r2SCAN + spin-orbit coupling gives VTeSe₄ (No. 12) an anisotropy constant K of 0.44 MJ/m³, an E_MCA of 0.40 meV per magnetic atom and a spin magnetisation of 0.09 T.
DFT-HSE06 predicts that BaPb₃Se₄ (No. 123) has an average volume per atom of 31.2 Å3/atom.
r2SCAN+U+rVV10 predicts that TlCaVBr₆ (No. 15) has a saturation magnetic polarisation Js of 0.079 T.
DD-RSH-CAM gives LaTmSc₂O₆ (No. 26) (remark: 4f levels left out) a calculated band gap of 7.49 eV.
DFT-r2SCAN predicts that PdPtCuSn (No. 119) has an ε2 at 0.5 eV excluding the intraband (Drude) term of 42, an ε2 at 0.75 eV excluding the intraband (Drude) term of 24, an ε2 at 1 eV excluding the intraband (Drude) term of 16, an ε2 at 1.25 eV excluding the intraband (Drude) term of 11, an ε2 at 1.5 eV excluding the intraband (Drude) term of 9.9 and an ε2 at 2 eV excluding the intraband (Drude) term of 12.
DFT-r2SCAN gives Sc₂GeTe (No. 194) (uniaxially strained by +1.2% along [112̄0]) (remark: without LO-TO splitting) a maximum zone-center phonon frequency (no LO-TO splitting) of 268 1/cm.
DFT-PBEsol predicts that MgPt₄NiPd₃ (No. 42) has an average volume per atom of 14.4 Å3/atom.
r2SCAN+rVV10 shifted to the HSE06 gap predicts that Tl₃Sr₂USe₆ (No. 12) has a calculated excess of the optical onset over the energy gap of 0.24 eV, a lowest photon energy with direct absorption coefficient α_dir ≥ 10 μm⁻¹ of 2.58 eV, a direct optical absorption coefficient α at λ = 589 nm of 2.7 per μm and an ideal solar cell efficiency for a 0.5 μm thick absorber with direct absorption only of 20.9 %.
r2SCAN+rVV10 predicts that an In₃Te₄(101̄1) slab (No. 166) (terminated by a half-occupied layer of In, with Te, Te, In and In beneath) has a vacuum work function of 4.80 eV.
DFT-r2SCAN predicts that PdAu₂Sn₄ (No. 166) has a real permittivity ε′ at 633 nm of -14 and an Im(ε) at 633 nm of 25.
r2SCAN+rVV10 gives TiSe₂ (No. 166) a Vzz at the Ti nucleus of -2.29 ×10²¹ V/m², an EFG asymmetry (Ti) of 0.00, an abs(CQ) for Ti of 13.7 MHz, a highest ν_NQR(Ti) of 2.93 MHz, a Vzz at the Se nucleus of -4.43 ×10²¹ V/m² and an EFG asymmetry (Se) of 0.01.
DFT-r2SCAN gives a dilute O solute on C's site in Mn23C6 (Fm-3m) a ΔH_soln (at solute saturation) of 2.60 eV, a ΔV on adding the solute of 10.4 Å³ per solute atom and a solute magnetic moment of 0.2 μ_B.
r2SCAN+rVV10 with HSE06 band edges predicts that BiOCl/GaS bilayer (remark: this method failed a lab check: barrier for holes) has a barrier height for holes going from GaS to BiOCl of 1.37 eV.
Stillinger-Weber (force field) gives Zn₅SSe₂Te₂ (No. 8) a bulk modulus K of 82 GPa.
DFT-r2SCAN gives BaSr₄Tl₅ (No. 123) a magnitude of ms(Tl) with SOC of 0.30 μ_B.
HSE06 + spin-orbit coupling predicts that hole carriers in MgZnSeS (No. 156) has a maximum power factor per unit relaxation time (PF/τ) at room temperature of 5.2 ×10¹⁰ W/(m K² s), a maximum power factor per unit relaxation time (PF/τ) at 600 K of 19 ×10¹⁰ W/(m K² s) and a maximum power factor per unit relaxation time (PF/τ) at 900 K of 36 ×10¹⁰ W/(m K² s).
r2SCAN+rVV10 predicts that an orthorhombic Pd₃S(001)/trigonal La₂O₂S(0001) stack has a shortest nearest-neighbor distance across the interface of 2.06 Å.
DFT-r2SCAN predicts that MgNiAs (No. 62) has a plasma energy of 3.80 eV, an rms band velocity at the Fermi level of 4.26 ×10⁵ m/s, a product of electrical resistivity ρ and carrier mean free path λ of 15.2 ×10⁻¹⁶ Ω m², a lowest free-carrier plasma energy of 2.36 eV, a largest intraband plasma frequency of 5.18 eV and a resistivity scaling figure of merit ρλ for the best axis of 8.08 ×10⁻¹⁶ Ω m².
DFT-r2SCAN gives Li₃NpV₂S₆ (No. 12) a Vzz at the V nucleus of -4.41 ×10²¹ V/m², an EFG asymmetry (V) of 0.56, an abs(CQ) for V of 5.54 MHz and a highest ν_NQR(V) of 1.15 MHz.
r2SCAN+rVV10 predicts that Cs₂Bi₂ZnS₅ (No. 62) has a total magnetic moment per atom of 0.00 Bohr magnetons per atom.
DFT-r2SCAN predicts that MgCr₂Pt₉ (No. 123) has a Cr-3d N(EF) per eV per Cr atom of 1.12 and a Pt-5d N(EF) per eV per Pt atom of 0.94.
r2SCAN+rVV10 gives Rb₃AuI₂ (No. 71) an energy above hull (E_hull) of 45 meV atom⁻¹, a cohesion energy of 2.72 eV atom⁻¹, a D_calc of 4.26 g/cm3 and a heat of formation with spin-orbit effects included of -1.150 eV atom⁻¹.
r2SCAN with HSE06 band edges predicts that the NbTi–HfO₂ interface (remark: a learned potential made the glass; doubtful) has a p-type barrier height of 4.226 eV.
PET-OMAD-S (machine-learned potential) predicts that Nb₆RhAu (No. 200) has a vt (polycrystal) of 2.541 km s⁻¹ and a ΘD (elastic) of 330.1 K.
DFT-r2SCAN gives Mg₂ZnIn₃ (No. 8) a CIELAB lightness L* of 94, a CIELAB red-green coordinate a* of -1, a CIELAB yellow-blue coordinate b* of 1 and a chroma in the CIE L*a*b* colour space of 1.
DFT-r2SCAN gives BaSr2Ga (P4/mmm) a Vzz at the Ba nucleus of -7.47 ×10²¹ V/m², an EFG asymmetry (Ba) of 0.00, an abs(CQ) for Ba of 42.6 MHz and a highest ν_NQR(Ba) of 21.3 MHz.
DFT-HSE06 predicts that substitutional As on the Si site (As_Si) in α-quartz SiO₂ has a zero-phonon line (ZPL) for hole capture at q = 0 of 4.30 eV, a relaxation energy for hole capture in charge state 0 of 2.64 eV, an avg. phonon energy (h⁺ capture at q = 0) of 67 meV, a lower bound on the HR factor for hole capture at charge 0 of 39.6, a classical energy barrier for hole capture by multiphonon emission at charge 0 of 0.26 eV and a PL peak position for radiative hole capture by the 0 charge state of 1.67 eV.
DFT-HSE06 gives Ir₂PdCd₃ (No. 65) an electronic DOS in a window of about ±0.2 eV centered on the Fermi energy of 0.342 states/eV per atom.
r2SCAN+rVV10 with HSE06 band edges gives a cubic ScAs(100) contact to orthorhombic InS(100) (remark: this method failed a lab check: a barrier's change between two metals on one substrate) an n-type barrier height of -0.15 eV and a p-type barrier height of 2.04 eV.
DFT-r2SCAN gives Sc₄Rh₂PtAu (No. 166) a plasma energy of 6.00 eV, an rms band velocity at the Fermi level of 6.74 ×10⁵ m/s, a product of electrical resistivity ρ and carrier mean free path λ of 9.51 ×10⁻¹⁶ Ω m², a lowest free-carrier plasma energy of 5.99 eV, a largest intraband plasma frequency of 6.01 eV and a resistivity scaling figure of merit ρλ for the best axis of 9.47 ×10⁻¹⁶ Ω m².
DFT-r2SCAN predicts that MnSnS₂ (No. 166) has a shear modulus of elasticity of 17.8 GPa, a Young's modulus E of 48.7 GPa, a Poisson ratio (ν) of 0.37, a D_calc of 4.63 g/cm3, a bulk modulus of 59.8 GPa and a universal anisotropy index (5G_V/GR + KV/KR − 6) of 5.6.
r2SCAN+U gives a Cu₂MoO₄(011̄2) slab (No. 148) (on: cation) a CO adsorption energy (ΔE_ads) at a cationic metal or metalloid center of -1.23 eV, a H₂O adsorption energy (ΔE_ads) at a cationic metal or metalloid center of -0.70 eV and a relative energy of adsorption ΔEad(CO) − ΔEad(H₂O) at a surface metal or metalloid ion of -0.53 eV.